First-principles data

| Crystal | Symmetry | Case | Functional | Result |
|---|---|---|---|---|
| tetragonal Sc-Au-Ag compound ScAuAg | I4mm | - | r2SCAN | softest optical mode frequency at q = 0 (negative if unstable) 109.0 cm-1 |
| rhombohedral Na2Pd3Si (sodium palladium silicide) | R-3m | - | r2SCAN | V/N 16.8 Å^3/atom |
| F-43m ZnS (100) deposited on Fm-3m RbH (100) | - | - | r2SCAN+rVV10 with HSE06 band edges | hole barrier from the film into the substrate -0.674 eV; electron barrier from the substrate into the film -1.17 eV |
| Zr2SnC MAX phase | P63/mmc | - | r2SCAN | dω/dP of the highest-frequency phonon 4.7 cm-1/GPa; mode Grüneisen parameter γ of the highest optical phonon 1.16; minimum mode Grüneisen parameter γ_min (ω ≥ 50 cm-1) 0.88; elastic bulk modulus 136 GPa |
| cubic potassium hydride | Fm-3m | point defect V_H | DD-RSH-CAM | ε(+1/0) − E_v 4.06 eV; E_c − ε(+1/0) 2.41 eV; ε(0/−1) − E_v 5.61 eV; E_c − ε(0/−1) 0.86 eV |
| triclinic AgNiSO4F | P-1 | point defect V_F (q = 0), 32-atom cell | DSH | calculated largest eigenvalue gap in the neighborhood of the Fermi level 2.577 eV; calculated energy gap between occupied and unoccupied states 2.027 eV; total magnetization of the cell 1 Bohr magnetons; largest local spin magnetic moment μ_spin 1.943 Bohr magnetons |
| tetragonal ScNi2Si2 (scandium nickel silicide) | I4/mmm | - | r2SCAN | softest optical mode frequency at q = 0 (negative if unstable) 173.7 cm-1 |
| monoclinic AgPb2IBr4 | C2/m | - | r2SCAN+rVV10 | V/N 30.2 Å^3/atom |
| monoclinic Zr-Rh-Ga compound Zr2RhGa | P2_1/m | - | r2SCAN | interband contribution to ε_2 at 0.5 eV 66; interband contribution to ε_2 at 0.75 eV 47; interband contribution to ε_2 at 1 eV 35; interband contribution to ε_2 at 1.25 eV 28; interband contribution to ε_2 at 1.5 eV 26; interband contribution to ε_2 at 2 eV 19 |
| trigonal KLiPuBr6 (potassium lithium plutonium bromide) | P-31c | - | r2SCAN+rVV10 | electron band mass 26.00 m0 |
| cubic Tl2AgInF6 (thallium silver indium fluoride) | Fm-3m | - | r2SCAN | density-of-states mass of conduction electrons 1.4 m0; effective density of states in the conduction band at room temperature 4.2e+19 per cm³; energy difference between the first and second conduction bands 1.01 eV; valence-band hole effective mass 2.6 m0; density-of-states mass m_d* for holes 12 m0; effective valence band density of states (300 K) 1e+21 per cm³ |
| trigonal Ni-Zn-In compound Ni2ZnIn2 | P-3m1 | - | r2SCAN | density of states at the Fermi energy 0.38 per eV per atom |